formula; space group; system; theory; result
monoclinic CaGe(PO4)2; C2/c, monoclinic; conduction-band electrons; HSE06 + spin-orbit coupling; "peak τ-scaled power factor σS²/τ at room temperature 5.7 ×10¹⁰ W/(m K² s); peak τ-scaled power factor σS²/τ at 600 K 17 ×10¹⁰ W/(m K² s); peak τ-scaled power factor σS²/τ at 900 K 28 ×10¹⁰ W/(m K² s)"
P42/mnm RuO2(110) on Pm-3m ScAl3(100); -; -; r2SCAN+rVV10; "interface separation energy 4.36 J/m²; minimum distance across the interface d_min 1.80 Å; work function difference (RuO2 minus ScAl3) 1.77 eV"
tetragonal Ru4InSn6; I-42m, tetragonal; -; r²SCAN; "reflectivity at 450 nm 46 %; reflectivity at 550 nm 45 %; reflectivity at 633 nm 44 %; reflectivity at 650 nm 44 %"
P-4m2 InGaP2(001) [zincblende (100)] on I-42m Cu2WS4(001); -; -; r2SCAN+rVV10; "interface separation energy 0.48 J/m²; minimum distance across the interface d_min 2.82 Å; interface dipole Δ -0.01 eV"
tetragonal lead titanate; P4mm, tetragonal; Mg_Ti center, 1 out of 8; GGA-PBEsol; energy of substitution 5.22 eV
orthorhombic ScIn3F6; Fmmm, orthorhombic; -; r²SCAN; "bandgap pressure coefficient αP -236 meV/GPa; calculated band gap volume deformation potential 7.42 eV; calculated volume deformation potential of the minimum direct band gap 7.50 eV; hydrostatic bulk modulus 31.5 GPa"
trigonal CuCoGaF6; P-31c, trigonal; -; r2SCAN+U; me* 0.54 m0
orthorhombic Ir5Pt; Cmmm, orthorhombic; (100) facet, 5.8 Å thick; HSE; electronic DOS in a window of about ±0.2 eV centered on the Fermi energy 0.992 states/eV per atom